According to BEEF-vdW, orthorhombic TiOCl (Pmmn, orthorhombic) has a magnetic moment of 0.3 μ_B/atom. At the HSE06 + SOC level, holes in Sr2P2O7 (Pnma) shows a thermoelectric power (TEP) at 600 K with doping of 1e+18 per cubic centimetre of 721 μV/K, a thermoelectric power (TEP) at 600 K with doping of 1e+19 per cubic centimetre of 522 μV/K, a thermoelectric power (TEP) at 600 K with doping of 1e+20 per cubic centimetre of 324 μV/K and a thermoelectric power (TEP) at 600 K with doping of 1e+21 per cubic centimetre of 132 μV/K. At the r2SCAN level, monoclinic CuV2O6 (C2/c, monoclinic) shows an averaged Cu self-IFC of 190 N/m, an averaged V self-IFC of 732 N/m and an averaged O self-IFC of 251 N/m. At the HSE06 level, orthorhombic BaHfS3 (Cmcm, orthorhombic) (remark: doubtful) shows an orientationally averaged effective hole mass (harmonic average) of 0.503 m_e. According to MACE-MPA-0 (machine-learned potential), rhombohedral LiIrSe2 (R-3m, rhombohedral) (in the unit cell of LiIrS2) has a lowest zone-centre optic mode frequency (negative when imaginary) of 172.9 cm^-1. According to r2SCAN, Al5Sn (Cmmm) has an average DOS within approximately ±0.2 eV of the Fermi level of 0.395 states/eV per atom, a Drude plasma energy ħω_p averaged over directions of 11.40 eV and a product of resistivity and electron mean free path, averaged over directions of 5.876 10⁻¹⁶ Ω m². According to r2SCAN, hexagonal Gd3WO6Cl3 (P6_3/m, hexagonal) (T = 300 K) has a median phonon group velocity (heat-carrying modes, minimum-κ direction) of 1.7 km/s and a median relaxation time of heat-carrying phonons along the lowest-κ direction of 9.3 ps. At the r²SCAN + SOC level, monoclinic Ba2SrCaTe4 (P2/m, monoclinic) shows a Seebeck coefficient at zero doping and T = 900 K of -272 μV/K.